DFT results

According to MS-PBEl, hexagonal Nb₂BP (space group No. 194) has a cell volume V of 112.7 Å³ and a number of atoms in the cell of 8.

According to GGA-PBEsol, monoclinic ordered Ge₀.₅Si₀.₅O₂ (space group No. 5) has a cell volume V of 399.4 Å³ and a number of atoms in the cell of 24.

According to r2SCAN+rVV10, triclinic Zn₃WAs₄ (space group No. 2) has a cell volume V (64 atoms) of 1165 Å³.

At the MACE-MPA-0 (machine-learned potential) level, L12 Pt₃Ni (space group No. 221) shows a conventional cell volume of 58.49 Å³ and a number of atoms in the cell of 4.